DFT results

Calculations on rhombohedral Pd6Ag2BAs (R-3) with r²SCAN yield a Pd 4d projected DOS at the Fermi level (states/eV per Pd atom) of 0.21, an Ag 4d projected DOS at the Fermi level (states/eV per Ag atom) of 0.041, a B 2p projected DOS at the Fermi level (states/eV per B atom) of 0.22, an As 4s projected DOS at the Fermi level (states/eV per As atom) of 0.050 and an As 4p projected DOS at the Fermi level (states/eV per As atom) of 0.43.
Calculations on trigonal EuZn2Sb2 (P-3m1) with r2SCAN+rVV10 yield a Eu 5d projected DOS at the Fermi level (states/eV per Eu atom) of 0.090, a Eu 4f projected DOS at the Fermi level (states/eV per Eu atom) of 0.25, a Zn 3d projected DOS at the Fermi level (states/eV per Zn atom) of 0.002, a Sb 5s projected DOS at the Fermi level (states/eV per Sb atom) of 0.007 and a Sb 5p projected DOS at the Fermi level (states/eV per Sb atom) of 0.063.
Calculations on monoclinic Ba4LaPt3O12 (C2/m) with r²SCAN yield a Ba 5d projected DOS at the Fermi level (states/eV per Ba atom) of 0.061, a La 5d projected DOS at the Fermi level (states/eV per La atom) of 0.031, a La 4f projected DOS at the Fermi level (states/eV per La atom) of 0.038, a Pt 5d projected DOS at the Fermi level (states/eV per Pt atom) of 1.08 and an O 2p projected DOS at the Fermi level (states/eV per O atom) of 0.38.
With r²SCAN, we obtain for orthorhombic La3CoSn7 (Amm2) a La 5d projected DOS at the Fermi level (states/eV per La atom) of 0.39, a La 4f projected DOS at the Fermi level (states/eV per La atom) of 0.081, a Co 3d projected DOS at the Fermi level (states/eV per Co atom) of 0.71, a Sn 5s projected DOS at the Fermi level (states/eV per Sn atom) of 0.041 and a Sn 5p projected DOS at the Fermi level (states/eV per Sn atom) of 0.25.
With r²SCAN, we obtain for rhombohedral Pa4NpO10 (R-3m) a Pa 6d projected DOS at the Fermi level (states/eV per Pa atom) of 0.045, a Pa 5f projected DOS at the Fermi level (states/eV per Pa atom) of 1.19, a Np 6d projected DOS at the Fermi level (states/eV per Np atom) of 0.026, a Np 5f projected DOS at the Fermi level (states/eV per Np atom) of 0.26 and an O 2p projected DOS at the Fermi level (states/eV per O atom) of 0.017.
Calculations on tetragonal SrRh2Zn2 (I4/mmm) with r²SCAN yield a Sr 4d projected DOS at the Fermi level (states/eV per Sr atom) of 0.31, a Rh 4d projected DOS at the Fermi level (states/eV per Rh atom) of 0.76 and a Zn 3d projected DOS at the Fermi level (states/eV per Zn atom) of 0.023.
Calculations on monoclinic Fe5Pd2Pt5 (C2/m) with r²SCAN yield a Fe 3d projected DOS at the Fermi level (states/eV per Fe atom) of 0.59, a Pd 4d projected DOS at the Fermi level (states/eV per Pd atom) of 0.39 and a Pt 5d projected DOS at the Fermi level (states/eV per Pt atom) of 0.35.
With r²SCAN, we obtain for monoclinic YZrAu (P2_1/m) an Y 4d projected DOS at the Fermi level (states/eV per Y atom) of 0.87, a Zr 4d projected DOS at the Fermi level (states/eV per Zr atom) of 1.02 and an Au 5d projected DOS at the Fermi level (states/eV per Au atom) of 0.062.